Calculated properties

- Na3PS2Se2 in Fmm2, no. 42: MACE-MPA-0 (machine-learned potential) (remark: doubtful: it relaxed to a cell whose proportions differ from the given one's by over 8%) unit cell volume (32 atoms) 759.4 Å³
- ZnCdO2 in Cm, no. 8: GGA-PBE unit-cell volume 350.0 Å³, number of atoms in the cell 24
- Sc3InSe4 in P4/mmm: r2SCAN+rVV10 cell volume V (Z = 1) 203.7 Å³
- Cu12Hg5CdIn11BS30 in P1: r2SCANh unit cell volume 1290 Å³, number of atoms in the cell 60, volume per atom 21.50 Å³